compound & symmetry & system & theory & remark & result \\
\hline
CrMn$_2$Ru & P4/mmm & - & r2SCAN with spin–orbit coupling & - & orbital moments (spins along c, Ru) -0.016 μB; orbital moments (spins along a, Ru) -0.023 μB \\
GaNi$_2$P & P2$_1$/c & - & r2SCAN & - & plasma frequency 3.91 eV; rms Fermi velocity 4.78 ×10⁵ m/s; resistivity times mean free path 16.2 ×10⁻¹⁶ Ω m²; lowest plasma frequency 3.55 eV; highest plasma frequency 4.52 eV; resistivity times mean free path along best axis 11.9 ×10⁻¹⁶ Ω m² \\
C$_8$H$_{14}$K$_2$O$_{12}$ & P2$_1$/c & - & r2SCAN+rVV10 & - & electron effective mass 23.00 electron masses \\
La8SiBi5 & I-4 & - & r2SCAN+rVV10 & - & field gradient Vzz (Si) 2.09 ×10²¹ V/m²; field gradient's asymmetry (Si) 0.00 \\
FeRh$_2$Se$_4$ & Cm & - & r2SCAN & - & states at the Fermi level 0.23 per eV per atom \\
Ba$_2$(ClO$_2$)$_4$·7H$_2$O & C2/c & - & r2SCAN+rVV10 & - & electron effective mass 7.30 electron masses \\
Au$_6$PdZn & I4/mmm & - & HSE06 & - & lowest optical phonon at the zone centre (negative if imaginary) 54.08 cm⁻¹ \\
GeTa$_5$ & I$\bar{4}$ & - & r2SCAN & - & formation energy -0.07 eV per atom \\
AgCoF$_6$Zn & Cc & - & r2SCAN+U & - & energy above hull 34 meV/atom; density 4.78 g/cm³ \\
SrCuScSeS2 & Cmcm & - & r2SCAN & - & field gradient Vzz (Se) -4.36 ×10²¹ V/m²; field gradient's asymmetry (Se) 0.15; field gradient Vzz (S) 3.08 ×10²¹ V/m²; field gradient's asymmetry (S) 0.50; quadrupole coupling size (S) 5.18 MHz; highest NQR line (S) 2.69 MHz \\
BaSrTe$_2$ & R$\bar{3}$m & 300 K & r2SCAN+rVV10 & - & lattice thermal conductivity (a) 7.0 W/(m K); lattice thermal conductivity (b) 7.0 W/(m K); lattice thermal conductivity (c) 7.3 W/(m K) \\
CoCrFePb & F$\bar{4}$3m & - & LDA & - & formation energy 0.47 eV per atom \\
AgInI2 & C2/m & - & HSE06 & - & computed band gap 2.30 eV \\
Ba$_3$Te$_2$ & R$\bar{3}$m & - & r2SCAN+rVV10 & - & electrons outside the atoms per formula unit 0.23 \\
Fe2CoAl4 & I4/mmm & - & r2SCAN & - & formation energy -0.21 eV per atom \\
NbOI3 & C2 & - & r2SCAN and r2SCAN+rVV10 & - & highest polar longitudinal frequency 727 cm-1 \\
orthorhombic CaBr$_2$ (110) on top of orthorhombic GeF$_2$ (011) & - & - & r2SCAN+rVV10 & - & work of separation 0.387 J/m²; shortest distance across 2.22 Å; interface dipole 0.499 eV \\
AlCr$_2$ & I4/mmm & 600 K & r2SCAN & - & cubic forces at classical thermal displacements percent of harmonic 16; four phonon percent of heat carrying phonons scattering 15; tunnelling percent of conductivity 0.00 \\
CaO$_3$Zr & R3c & - & SevenNet-0+D3(BJ) (machine-learned potential) & without LO-TO splitting & highest zone-center phonon 744 cm⁻¹ \\
B$_2$Ca$_2$InIr$_5$ & P4/mbm & - & r2SCAN & - & quadrupole coupling size (In) 160 MHz; highest NQR line (In) 26.7 MHz; quadrupole coupling size (B) 0.271 MHz; highest NQR line (B) 0.155 MHz \\
AlAsIn$_3$P$_3$ & Amm2 & - & BEEF-vdW & - & computed smallest direct gap 0.519 eV \\
(001) Be$_2$Ge$_4$Tb$_3$ surface & C2/m & sites: 2 & RPA, on RPBE's structures & - & adsorption energy of CO in the RPA -0.53 eV \\
O$_6$PtRhSb & P$\bar{3}$1c & - & r2SCAN & - & shear modulus 104 GPa; Young's modulus 268 GPa; Poisson ratio 0.29; density 8.71 g/cm³; hydrostatic bulk modulus 202 GPa; universal anisotropy index 0.55 \\
Cl$_6$K$_2$MnNa & I4/m & - & HSE06 & - & computed band gap 1.82 eV \\
amorphous Ta65Al27Hf8 oxide & - & - & r2SCAN+rVV10 & a learned potential made the glass; this method failed its lab check; its conductivities tend to be low & Allen-Feldman thermal conductivity at 300 K 0.681 W/(m K); thermal diffusivity at 300 K 0.307 mm²/s \\
FrLaTe$_3$Zn & Cmcm & - & r2SCAN+rVV10 & - & energy above hull 0.0 meV/atom; density 5.73 g/cm³; formation energy with spin-orbit coupling -1.327 eV/atom \\
B$_2$LaNiRu & I$\bar{4}$m2 & - & r2SCAN & - & shear modulus 76.4 GPa; Young's modulus 192 GPa; Poisson ratio 0.26; density 7.36 g/cm³; hydrostatic bulk modulus 128 GPa; universal anisotropy index 0.66 \\
YCd4O(BO3)3 & Cm & - & HSE06 & - & electronic permittivity 3.39; refractive index 1.84; birefringence 0.069; reflectance below the gap 0.088; electronic polarisability 22.7 Å³ per formula unit \\
Co4RhPd & F-43m & - & r2SCAN & - & unscreened plasma energy of free electrons 5.78 eV; lowest plasmon 8.79 eV; plasmonic quality −ε1/ε2 at 633 nm 0.08; sunlight absorbed by an opaque piece 35 %; daylight through a 10 nm film 18 %; mean interband ε2 from 800 to 2500 nm 32 \\
F$_4$Zr & P2$_1$/c & 600 K & r2SCAN & - & frequency below which heat is carried in 100 nm grains (50%) 72 cm-1; frequency below which heat is carried in 100 nm grains (90%) 217 cm-1 \\
a-SiN$_{1.333}$ & - & Se substituting for N (Se$_{N}$), mean of the individual site values & HSE06 & this method missed its lab check in oxides; a learned potential made the glass; only 2 of 6 sites gave a value & vertical level above valence band (charge -1 to 0) 0.93 eV; vertical level below conduction band (charge -1 to 0) 3.10 eV \\
Bi$_2$Sr$_3$ & R$\bar{3}$ & - & r2SCAN+rVV10 & - & nearest neighbours (Sr–Bi) 3.30 Å \\